According to r2SCAN, Ti$_4$GeSe$_8$ (R$\bar{3}$m, no. 166) has an average volume per atom of 22.8 Å³ per atom.
At the r2SCAN level, Li on Zn's site in amorphous InGaZnO4 (mean over sites) (remark: the same calculation in HSE06 failed its lab check; a learned potential made the glass) shows an acceptor ionization energy (0/-) of 0.21 eV.
At the PBEsol level, Sn2Si2CGe3 (Amm2) shows a frequency of the lowest Γ-point optical mode (negative values denote imaginary frequencies) of 41.35 cm^-1.
According to r2SCAN+rVV10, a film of BaAg$_2$(011) on K$_2$PtS$_2$(011) has a minimum interfacial distance of 3.10 Å and a dipole-induced potential shift at the interface of 0.52 eV.
At the r2SCAN level, ScNiPd (C2/m) shows an average Bader volume of Sc of 10.1 Å^3, an average Bader volume of Ni of 15.6 Å^3 and an average Bader volume of Pd of 19.1 Å^3.
According to PBEsol+DMFT at 600 K with a fixed double counting, Pd$_4$Te (Fdd2, no. 43) has a magnetic-ion character at the poorer band edge in DMFT, set to 0 if gapless or if a wide band determines the gap of 0.00 %.
According to r2SCAN + SOC, CrFe$_2$Pt (P4/mmm, no. 123) has a chromium orbital moment m$_{orb}$ for S ∥ c of 0.027 μB, a platinum orbital moment m$_{orb}$ for S ∥ c of 0.048 μB, a Cr orbital moment for magnetization along the a axis of 0.005 μB and a Pt orbital moment for magnetization along the a axis of 0.036 μB.
At the r2SCAN level, Gd3In5O12 (P-3m1) shows a shear modulus of 58 GPa and a tensile modulus of 156 GPa.
According to r2SCAN+U, ordered Ba$_{0.5}$Sr$_{0.5}$Ni$_2$V$_2$O$_8$ (I$\bar{4}$c2, no. 120) has an O 2p PDOS per atom integrated over occupied states of 5.0 and a mean energy of the filled oxygen 2p states measured from the valence band edge of -2.49 eV.
At the r2SCAN+rVV10 level, Cs$_3$KSb$_2$O$_5$ (Cm, no. 8) shows an energy above the convex hull of 21 meV atom⁻¹, an energy of cohesion of 3.79 eV/atom, a ρ of 4.67 g/cc and a formation energy with SOC of -1.683 eV/atom.
At the r2SCAN level, ordered AlTa$_{0.25}$Nb$_{0.75}$O$_4$ (P2, no. 3) shows an average volume per atom of 9.7 Å³ per atom.
At the r2SCAN level, YPt$_2$ZnGa (I$\bar{4}$m2, no. 119) shows a K$_0$ of 132 GPa.
According to rVV10, Ga2AlTe3 (C2/m) (+1.2% uniaxial strain along [010]) has a frequency of the lowest Γ-point optical mode (negative values denote imaginary frequencies) of 40.02 cm^-1.
At the r2SCAN level, Ba$_2$SmMgN$_3$ (P2$_1$/m, no. 11) (remark: 4f moments left out) shows a net magnetization of 0.00 μ_B/atom.
At the r2SCAN level, Sr$_3$MgZn$_8$ (R3m, no. 160) shows a mean net atomic charge of Sr from Bader analysis of 1.22 e, a mean net atomic charge of Mg from Bader analysis of 1.30 e and a mean net atomic charge of Zn from Bader analysis of -0.62 e.
At the r2SCAN+rVV10 with HSE06 band edges level, PbO(100) contacted by Co$_2$AlSi$_2$(01$\bar{1}$1) (remark: this method failed a lab check: a barrier's change between two metals on one substrate) shows an n-type barrier height of 1.27 eV and a p-type barrier height of 1.63 eV.
At the r2SCAN level, recoil-free γ-ray resonance absorption by iridium-193 in PaCo$_2$Ir (P4/mmm, no. 123) shows an iridium isomer shift referenced to metallic iridium of 1.46 mm/s.
According to HSE06, Hf$_2$TiVTa$_4$Ge$_4$ (Amm2, no. 38) has an E$_{form}$ of -0.50 eV/atom.
At the r2SCAN level, Ti2VFe (P4/mmm) shows a L* of 79, a color coordinate a* of 2, a CIELAB b* (+ yellow, − blue) of 1 and a CIELAB chroma of 3.
According to r2SCAN+rVV10 and r2SCAN, Ba4TeSe3 (Pmmm) has a Fröhlich α (holes) of 2.49, a hole polaron stabilization energy of 51 meV, a m* (hole polaron) of 1.0 m_0 and a mean longitudinal optical phonon energy of 20 meV.
According to rev-vdW-DF2, SrCu$_2$Te$_2$ (I4/mmm, no. 139) (+1.2% axial strain in the [100] direction) has a frequency of the lowest Γ-point optical mode (negative values denote imaginary frequencies) of -64.14 cm^-1.
At the r2SCAN+rVV10 level, ordered In$_{0.375}$Ga$_{0.625}$P$_{0.25}$As$_{0.75}$ (R3m, no. 160) shows an E$_{form}$ of -0.37 eV/atom.
According to r2SCAN and HSE06, Mn$_2$AlCr$_3$Se$_8$ (R$\bar{3}$m, no. 166) has a wavenumber of the highest-lying longitudinal polar phonon of 336 cm^-1.
According to r2SCAN+U and HSE06, KVO(PO$_4$) (P2$_1$2$_1$2$_1$, no. 19) has a high-frequency dielectric constant ε$_∞$ of 2.58, an ionic contribution to the dielectric constant of 2.88, a refr. index of 1.61, a birefringence of 0.112, an electronic zero-frequency reflectivity R(0) of 0.054 and an electronic polarizability volume of 9.66 Å³ per formula unit.
At the r2SCAN level, K$_5$AtO$_6$ (C2/m, no. 12) shows a mean net atomic charge of K from Bader analysis of 0.83 e, a mean net atomic charge of At from Bader analysis of 3.21 e and a mean net atomic charge of O from Bader analysis of -1.23 e.
At the r2SCAN+U level, BaNiMo$_2$O$_8$ (R$\bar{3}$, no. 148) shows an energy separation between the spin-up and spin-down valence band maxima of 0.33 eV and an E$_{CBM}$(opposite spin) − E$_{CBM}$ of 0.21 eV.
According to r2SCAN with HSE06's shift, melt-quenched amorphous Ge$_{29}$As$_{34}$Se$_{37}$ (remark: a learned potential made the glass; this method failed a lab check: Tauc gap, between like materials) has a computed band gap energy by the Tauc method of 0.892 eV.
According to r2SCAN, Zr2IrPt (Pmc21) has an interband imaginary permittivity ε″ at 0.5 eV of 63, an interband imaginary permittivity ε″ at 0.75 eV of 41, an interband imaginary permittivity ε″ at 1 eV of 32, an interband imaginary permittivity ε″ at 1.25 eV of 22, an interband imaginary permittivity ε″ at 1.5 eV of 19 and an interband imaginary permittivity ε″ at 2 eV of 19.
At the HSE06 level, Ag2CdS4 (I41/a) shows a computed E$_{gap}$ of 0.51 eV.
At the r2SCAN+rVV10 level, Tl$_2$CdGeTe$_4$ (I$\bar{4}$2m, no. 121) shows an energy above the convex hull of 0.0 meV atom⁻¹, an energy of cohesion of 2.84 eV/atom, a ρ of 7.24 g/cc and a formation energy with SOC of -0.293 eV/atom.
At the PBEsol level, Pd2CuSn4 (R-3m) shows an average volume per atom of 20.4 Å³ per atom.
According to r2SCAN, Ca$_2$Au$_2$Ga (C2/m, no. 12) has a computed band gap in the presence of spin-orbit coupling of 0.00 eV.